Simulation summary

When TiAgAl3 (P3m1) is calculated with GGA-PBEsol, the unit cell volume (5 atoms) is 88.90 Å³. We ran revTPSS on Ru2AlGa (P4/mmm) and found that its conventional cell volume is 53.13 Å³ and its number of formula units Z is 1. When Ra2VO2N2H (Pnma) is calculated with r2SCAN+D4, the unit cell volume is 528.0 Å³ and the number of atoms in the cell is 32. When kesterite Ag2ZnGeS4 (I-4) is calculated with r²SCAN, the unit cell volume is 343.6 Å³ and the number of atoms in the cell is 16. We ran r2SCAN+rVV10 on orthorhombic Tl3HBr4 (Pmn21) and found that its volume of the unit cell is 488.0 Å³ and its number of formula units Z is 2. We ran MACE-MPA-0 (machine-learned potential) on tetragonal NbTaK2O6 (P4mm) and found that its cell volume V (10 atoms) is 133.8 Å³. When tetragonal BiYSb4O8BrCl (I4mm) is calculated with LDA, the unit-cell volume (Z = 2) is 501.9 Å³ and the volume per atom is 15.69 Å³. We ran r²SCAN on trigonal ZnTa2N (P-3m1) and found that its cell volume (Z = 2) is 110.0 Å³. When tetragonal Co8Mn (I4/mmm) is calculated with r²SCAN, the unit-cell volume is 200.2 Å³ and the number of atoms in the cell is 18. When CaSnN2 (Pmmn) is calculated with PET-OMat-S (machine-learned potential), the cell volume V is 126.4 Å³ and the number of atoms in the cell is 8. When Cs4RbCuO3 (C2/m) is calculated with r²SCAN, the unit-cell volume (18 atoms) is 505.3 Å³. We ran GGA-PBEsol on orthorhombic TaHfSi4 (F222) and found that its volume of the unit cell (24 atoms) is 358.9 Å³.